Computed values

Cs$_4$CdZnSn$_2$ [C2/m] by DFT (r2SCAN) => energy above the ground-state hull 2 meV/atom, cohesive energy of the solid 1.75 eV/atom, crystal density 4.32 g/cc, energy of formation including the spin-orbit interaction -0.278 eV/atom
CsNaOsCl$_6$ [C2] by r2SCAN+rVV10 => energy above the ground-state hull 81 meV/atom, cohesive energy of the solid 3.41 eV/atom, crystal density 3.22 g/cc, energy of formation including the spin-orbit interaction -1.378 eV/atom
Bi$_{12}$SnO$_{20}$ [I23] by DFT (r2SCAN) => energy above the ground-state hull 16 meV/atom, cohesive energy of the solid 3.98 eV/atom, crystal density 9.06 g/cc, energy of formation including the spin-orbit interaction -1.169 eV/atom
C$_8$H$_{18}$N$_{12}$ [P$\bar{1}$] by r2SCAN+rVV10 => energy above the ground-state hull 212 meV/atom, cohesive energy of the solid 4.28 eV/atom, crystal density 1.47 g/cc
C10H10Cl4I2N2O2U [C2/m] by r2SCAN+rVV10 => energy above the ground-state hull 202 meV/atom, cohesive energy of the solid 4.73 eV/atom, crystal density 2.96 g/cc, energy of formation including the spin-orbit interaction -0.539 eV/atom
Cs$_3$BaMg$_2$H$_9$ [P$\bar{3}$m1] by DFT (r2SCAN) => energy above the ground-state hull 64 meV/atom, cohesive energy of the solid 2.24 eV/atom, crystal density 3.62 g/cc
Sr$_3$AsN [Pnma] by r2SCAN+rVV10 => energy above the ground-state hull 0.0 meV/atom, cohesive energy of the solid 3.88 eV/atom, crystal density 4.49 g/cc
KNa$_2$TiCl$_6$ [P1] by r2SCAN+U+rVV10 => energy above the ground-state hull 32 meV/atom, crystal density 2.24 g/cc